V11Ir (space group Immm) by DFT (PBEsol) -> unit cell volume (24 atoms) 310.7 Å³
Cs2CdGe3S8 (space group P212121) by r2SCAN meta-GGA -> unit cell volume 1679 Å³, number of atoms in the cell 56, volume per atom 29.99 Å³
trigonal HgZnS2 (space group P3m1) by DFT (PBEsol) -> cell volume V 88.82 Å³, number of formula units Z 1
cubic ordered KMg0.5Zn0.5F3 (space group Fm-3m) by PET-OMAD-S (machine-learned potential) -> volume of the unit cell 520.9 Å³, number of atoms in the cell 40, volume per atom 13.02 Å³
tetragonal In4SbAs2P (space group P-42m) by SevenNet-0 (machine-learned potential) -> volume of the conventional unit cell 243.4 Å³, number of formula units Z 1, volume per atom 30.43 Å³
tetragonal NaAgSe (space group P4/nmm) by r2SCAN+rVV10 -> unit cell volume (6 atoms) 127.4 Å³
rock-salt calcium telluride by DFT-LDA -> unit cell volume 239.8 Å³, number of formula units Z 4
monoclinic Co8C3N (space group C2/m) by PET-OMat-S (machine-learned potential) -> unit cell volume (Z = 2) 219.5 Å³
trigonal Y2CF2 (space group P-3m1) by r2SCAN meta-GGA -> volume of the conventional unit cell (5 atoms) 73.51 Å³
B3N2As (space group I-4m2) by DFT (PBEsol) -> unit-cell volume 97.42 Å³, number of atoms in the cell 12
tetragonal Li4SrN2 (space group I41/amd) by r2SCAN meta-GGA -> unit-cell volume 387.2 Å³, number of formula units Z 4, volume per atom 13.83 Å³
Bi2IrO6 (space group P42/mnm) by r2SCAN meta-GGA -> unit cell volume 253.4 Å³, number of atoms in the cell 18